Simulation summary

DFT (r2SCAN) run on tetragonal Ti2O3F (P4/mmm, No. 123) finished: unit-cell volume (Z = 1) = 63.12 Å³, volume per atom = 10.52 Å³
DFT (PBE) run on rhombohedral Al2Ru4NbTi (R-3m, No. 166) finished: unit-cell volume (hexagonal axes, 24 atoms) = 346.8 Å³, volume per atom = 14.45 Å³
PET-MAD-S 1.6 (machine-learned potential) run on orthorhombic Zn4ScCa (Pmmm, No. 47) finished: unit-cell volume (6 atoms) = 112.3 Å³
PET-OMAD-S+D3(BJ) (machine-learned potential) run on B1 MgSe finished: unit-cell volume (Z = 4) = 155.1 Å³